Computed values

With G0W0@r2SCAN, we obtain for K3SbTe3 (P213) a calculated Eg^QP (G₀W₀) of 3.06 eV.
With G0W0@r2SCAN, we obtain for red lead (P4_2/mbc, No. 135) a calculated Eg^QP (G₀W₀) of 2.51 eV. In the lab, it shows a band gap of 2.14 eV (red lead).
Calculations on As8LiNa7Pt8S16 (P1, No. 1) (against: InP) with G0W0@r2SCAN yield a calculated Eg^QP (G₀W₀) of 2.62 eV.
With G0W0@r2SCAN, we obtain for Cd4Te3Se (Pmm2) a calculated Eg^QP (G₀W₀) of 1.59 eV.
With G0W0@r2SCAN, we obtain for Al4CdP4Se (Cm, No. 8) a calculated Eg^QP (G₀W₀) of 2.88 eV.